formula & space group & system & functional & Sommerfeld parameter γ [mJ/(mol K²)] \\
\hline
rhombohedral Co₃Zn & R-3m & (11-20)-oriented surface, 5.0 Å slab & PBEsol+DMFT & 79.40 \\
tetragonal Ti₃Ag₄ & I4/mmm & - & PBEsol+DMFT & 22.113 \\
orthorhombic CaFeSi₂ & Cmcm & - & PBEsol+DMFT & 12.616 \\
trigonal Zr₃TiAs₄ & P3m1 & P = 7.5 GPa & PBEsol+DMFT & 6.704 \\